Task: estimate the DD-RSH-CAM result for La$_{\mathrm{Ba}}$ in Ba$_{3}$SrO$_{4}$ in Cmmm (Wyckoff 4f, x = 0.25, y = 0.25, z = 0.5) (remark: further charges may be stable).
Answer: donor level (+/0) above E$_{v}$ 4.72 eV and donor level (+/0) below E$_{c}$ 0.00 eV

Task: estimate the DFT (r2SCAN) result for NbSi(111) in Cmcm (outermost layer Si, subsurface Nb).
Answer: specific surface energy 1.4 J/m^2

Task: estimate the DFT (r2SCAN) result for Sc$_{5}$GaAl$_{4}$ in P4/mmm.
Answer: Bader volume averaged over Sc sites 12.5 Å³, Bader volume averaged over Ga sites 25.3 Å³ and Bader volume averaged over Al sites 25.6 Å³

Q: What does DFT (r2SCAN) give for Fe$_{4}$Ni$_{5}$Pd$_{2}$ in C2/m?
A: The m(Pd) is 0.24 Bohr magnetons.

Q: What does r²SCAN+rVV10 give for the (321) surface of CsRbCd3Te4 in Ima2?
A: The specific surface energy is 0.3 J/m^2.

Task: estimate the r²SCAN+rVV10 with HSE06 band edges result for C$_{\mathrm{P}}$ in Sr$_{3}$P$_{4}$ in Fdd2 (16b position, fractional coordinates 0.08, 0.5, 1.0).
Answer: number of unpaired electrons in the +1 charge state 0.00, number of unpaired electrons in the 0 charge state 1 and number of unpaired electrons in the -1 charge state 0.00

Q: What does DFT (r2SCAN) give for Hg2BeTe3 in Cc (temperature: 300)?
A: The lattice contribution to the c-axis thermal conductivity at 300 K from Boltzmann transport theory at the r2SCAN level is 0.84 W/(m·K).

Task: estimate the DFT (r2SCAN) result for the (10-14) surface of Ba4Zn4Ge19 in R3c (remark: may be polar).
Answer: specific surface energy 0.8 J/m^2